First-principles data

When Al on Ti's site in 1T-TiS2 in P-3m1 (in the growth that favours it most) is calculated with r2SCAN+rVV10 with HSE06 band edges (remark: further charges may be stable), the ΔE_f(q = -1) with the Fermi energy at the VBM is 0.89 eV.
When interstitial F in 2H-WSe2 in P63/mmc (in the growth that favours it most) is calculated with r2SCAN+rVV10 with HSE06 band edges, the ΔE_f(q = +1) with the Fermi energy at the VBM is 2.73 eV, the ΔE_f(q = 0) with the Fermi energy at the VBM is 2.25 eV and the ΔE_f(q = -1) with the Fermi energy at the VBM is 2.34 eV.